First-principles data

With HSE06 + spin-orbit coupling, we obtain for PdLaAs [#194] an intrinsic σ/τ along the a axis at room temperature of 36 ×10¹⁸ per Ω m s, an intrinsic σ/τ along the a axis at 600 K of 41 ×10¹⁸ per Ω m s, an intrinsic σ/τ along the a axis at 900 K of 49 ×10¹⁸ per Ω m s, an intrinsic σ/τ along c at room temperature of 7.6 ×10¹⁸ per Ω m s, an intrinsic σ/τ along c at 600 K of 9.7 ×10¹⁸ per Ω m s and an intrinsic σ/τ along c at 900 K of 13 ×10¹⁸ per Ω m s.

With r²SCAN, we obtain for Al₅Nb₂Zr [#139] a C11 of 190 GPa, a C12 of 129 GPa, a C13 of 78.7 GPa, a C33 of 212 GPa, a C44 of 104 GPa and a C66 of 115 GPa.